First-principles data

monoclinic Ge5SbTe7 (space group Cm); r2SCAN+rVV10; unit cell volume: 1461 Å³; number of atoms in the cell: 52; volume per atom: 28.09 Å³